{"formula": "CsKPuF₆ (cesium potassium plutonium fluoride)", "sg": "P-31c", "xc": "r2SCAN+U", "formation enthalpy [eV atom⁻¹]": -3.51}
{"formula": "AgAl₄Sb₃Te₂", "sg": "I-4m2", "xc": "r2SCAN+rVV10", "formation enthalpy [eV atom⁻¹]": -0.29}
{"formula": "Y-Ni-Ag compound Y₈NiAg₂", "sg": "Cm", "xc": "DFT-r2SCAN", "formation enthalpy [eV atom⁻¹]": -0.10}
{"formula": "KLiSnAs2", "sg": "C2/m", "xc": "r2SCAN+rVV10", "formation enthalpy [eV atom⁻¹]": -0.53}
{"formula": "LiCd2IO6", "sg": "R-3", "xc": "DFT-r2SCAN", "formation enthalpy [eV atom⁻¹]": -1.09}
{"formula": "Ti-Re compound TiRe", "sg": "Pm-3m", "xc": "RPA@r2SCAN", "formation enthalpy [eV atom⁻¹]": -0.35}
{"formula": "SrAg₂PbBr₆ (strontium silver lead bromide)", "sg": "R-3", "xc": "r2SCAN+rVV10", "formation enthalpy [eV atom⁻¹]": -1.17}
{"formula": "Na₃Ca₄(PO₄)₃(TeO₃)", "sg": "P6₃", "xc": "DFT-r2SCAN", "formation enthalpy [eV atom⁻¹]": -2.73}
{"formula": "Pt₅NiGe₃ (platinum nickel germanide)", "sg": "Amm2", "xc": "vdW-DF2", "remark": "doubtful: it includes the strain energy of another functional's geometry", "formation enthalpy [eV atom⁻¹]": -0.07}
{"formula": "Cr-Ni-Zn compound CrNi₁₄Zn", "sg": "P4/mmm", "xc": "DFT-r2SCAN", "formation enthalpy [eV atom⁻¹]": -0.01}
{"formula": "Ni-In compound Ni₄In₅", "sg": "I4/mmm", "xc": "DFT-PBEsol", "formation enthalpy [eV atom⁻¹]": 0.20}
{"formula": "Mo₄ZrSTe₉", "sg": "Cm", "xc": "GAM", "remark": "doubtful: it includes the strain energy of another functional's geometry", "formation enthalpy [eV atom⁻¹]": -0.04}
{"formula": "Ti₂ZrC₃ (titanium zirconium carbide)", "sg": "Immm", "xc": "DFT-r2SCAN", "formation enthalpy [eV atom⁻¹]": -0.98}
{"formula": "Pt-Ni-Ag-Al compound Pt₂NiAgAl₆", "sg": "P3m1", "xc": "DFT-PBEsol", "formation enthalpy [eV atom⁻¹]": -0.66}
{"formula": "Mg2YLuAu4Zn4", "sg": "P2/c", "case": "2 + 2 superlattice", "xc": "SevenNet-l3i5 (machine-learned potential)", "formation enthalpy [eV atom⁻¹]": -0.56}
{"formula": "Sc2Zr", "sg": "Cmcm", "xc": "DFT-r2SCAN", "formation enthalpy [eV atom⁻¹]": 0.02}
{"formula": "Cs₄Ag₂PBi", "sg": "Amm2", "xc": "DFT-r2SCAN", "formation enthalpy [eV atom⁻¹]": -0.42}
{"formula": "Ag-Ga-Sn compound Ag₂GaSn", "sg": "P2₁/m", "xc": "DFT-r2SCAN", "formation enthalpy [eV atom⁻¹]": 0.09}
{"formula": "Sr-Pt-Sn compound Sr₃Pt₂Sn₇", "sg": "Cmmm", "xc": "DFT-r2SCAN", "formation enthalpy [eV atom⁻¹]": -0.65}
{"formula": "Ba-Pb compound Ba₅Pb₃", "sg": "I4/mcm", "xc": "DFT-r2SCAN", "formation enthalpy [eV atom⁻¹]": -0.74}
{"formula": "Sc-Zr compound Sc₃Zr", "sg": "Imm2", "xc": "DFT-r2SCAN", "formation enthalpy [eV atom⁻¹]": 0.01}
{"formula": "Zr3SiO8", "sg": "I-42m", "xc": "DFT-r2SCAN", "formation enthalpy [eV atom⁻¹]": -3.54}
{"formula": "Nb4Pd8TlInGa2", "sg": "Fmmm", "xc": "AM05", "remark": "doubtful: it includes the strain energy of another functional's geometry", "formation enthalpy [eV atom⁻¹]": -0.35}
{"formula": "Mg6Mo2O9", "sg": "P-1", "xc": "r2SCAN+U", "formation enthalpy [eV atom⁻¹]": -2.70}